DFT results

Crystal & Symmetry & Theory & Imaginary part of the dielectric constant due to interband transitions at 0.5 eV & Imaginary part of the dielectric constant due to interband transitions at 0.75 eV & Imaginary part of the dielectric constant due to interband transitions at 1 eV & Imaginary part of the dielectric constant due to interband transitions at 1.25 eV & Imaginary part of the dielectric constant due to interband transitions at 1.5 eV & Imaginary part of the dielectric constant due to interband transitions at 2 eV \\
\hline
trigonal Ag$_{2}$Ga$_{7}$ & P$\bar{3}$1m, no. 162 & r2SCAN & 171 & 97 & 71 & 54 & 40 & 27 \\